Computed values

Calculations on tetragonal Ba₂Sc₂Sb₂As (I4/mmm, No. 139) with r²SCAN+rVV10 yield an imaginary part of the dielectric constant due to interband transitions at 3 eV of 11 and an imaginary part of the dielectric constant due to interband transitions at 5 eV of 6.7. With r2SCAN, we obtain for MgHfIn2 (P4/mmm) an ε′(633 nm) of 3.5 and an imaginary part of the dielectric function at 633 nm of 26. Calculations on monoclinic SrCaAg₂F₆ (P2₁/c, No. 14) with HSE06 yield a theoretical VBM–CBM gap of 4.16 eV. With r2SCAN, we obtain for Ba2Mn2Bi2O (P63/mmc) a ⟨μ_spin(Mn)⟩ including induced moments of 4.82 Bohr magnetons. With r²SCAN+U, we obtain for monoclinic WP₄O₁₂ (C2/c, No. 15) a C11 of 170 GPa, a C12 of 83.4 GPa, a C13 of -1.8 GPa, a C22 of 206 GPa, a C23 of 9.6 GPa and a C33 of 56.2 GPa. With r²SCAN+U, we obtain for orthorhombic cerium gallate (Pnma, No. 62) an energy separation between the spin-up and spin-down valence band maxima of 2.67 eV and an energy separation between the spin-up and spin-down conduction band minima of 0.07 eV. Calculations on the (110) surface plane of monoclinic Pb₂CdSeTe₂ (C2/m, No. 12) (12.5 Å film) with HSE06 yield a theoretical smallest direct gap of 1.578 eV. Calculations on a neutral Ti vacancy in Sc2Ti2GeSi (P4mm) (Ti-rich) with r2SCAN yield a formation energy before relaxation of 2.64 eV and a ΔM_tot of 1.1 Bohr magnetons. Calculations on tetragonal LaBiV₂O₈ (I-4m2, No. 119) with r2SCAN yield a formation energy per atom of -2.69 eV atom⁻¹. With r²SCAN+U, we obtain for rhombohedral Ce₆PuO₁₂ (R-3, No. 148) a Ce 5d projected DOS at the Fermi level (states/eV per Ce atom) of 0.033, a Ce 4f projected DOS at the Fermi level (states/eV per Ce atom) of 4.13, a Pu 6d projected DOS at the Fermi level (states/eV per Pu atom) of 0.060, a Pu 5f projected DOS at the Fermi level (states/eV per Pu atom) of 0.26 and an O 2p projected DOS at the Fermi level (states/eV per O atom) of 0.038. Calculations on Ba5V3O12F (P63/m) with r2SCAN yield a shear modulus G of 28.0 GPa, a Young's modulus E of 73.6 GPa, a Poisson's coefficient ν of 0.31, a density of 4.69 g/cm³, a K of 65.6 GPa and a universal elastic anisotropy (A_U) of 0.06. Calculations on cubic VRhIrZn (F-43m, No. 216) with r2SCAN yield an imaginary part of the dielectric constant due to interband transitions at 3 eV of 31 and an imaginary part of the dielectric constant due to interband transitions at 5 eV of 9.1. With vdW-DF-cx, we obtain for rhombohedral PbSnRu₂O₆ (R3, No. 146) a density of states within about 0.4 eV of the Fermi energy of 0.726 states/eV per atom and a maximum local spin moment of 0.010 Bohr magnetons. With r2SCAN, we obtain for hexagonal sodium peroxide (P-62m, No. 189) a max. EO coefficient r_ij of 0.55 pm/V, a largest EO figure of merit n³r of 1.79 pm/V and a maximum n³r/ε with ε along the applied field of 0.38 pm/V. Calculations on monoclinic NiAu₂F₈ (P2₁/c, No. 14) with r²SCAN+U yield a formation energy per atom of -1.51 eV atom⁻¹. With r²SCAN+U, we obtain for orthorhombic lithium iron(III) pyrophosphate (Aem2, No. 39) a formation energy per atom of -2.26 eV atom⁻¹.